First-principles data

Crystal; Space group; Method; Remark; Result
HfPd2Pt6; #162; r2SCAN; -; unit cell volume (Z = 1) 140.0 Å³
Pb3Y8Bi5Te24; #8; r²SCAN+rVV10; -; "unit cell volume (Z = 2) 2771 Å³; volume per atom 34.64 Å³"
Ti2Se; #194; HSE06; -; unit cell volume (Z = 2) 102.9 Å³
WNiP; #189; r2SCAN; -; unit cell volume (Z = 3) 109.4 Å³
Ru3HgC; Pm-3m; LAK; doubtful; "unit cell volume 72.36 Å³; number of formula units Z 1"
Ir8Ni; I4/mmm; PBEsol; -; "cell volume V (Z = 2) 247.6 Å³; volume per atom 13.76 Å³"
HgZn3S2Te2; #160; PET-OMAD-S+D3(BJ) (machine-learned potential); -; "volume of the conventional unit cell (hexagonal axes) 573.3 Å³; number of formula units Z 3"
CsCl-type MnHg; #221; r2SCAN; -; unit-cell volume (2 atoms) 36.50 Å³